compound  space group  system  theory  mean IS (vs. InSb) [mm/s]
orthorhombic SrIrSb₂  Cmcm, #63  antimony-121 Mössbauer spectra  r²SCAN+rVV10  0.67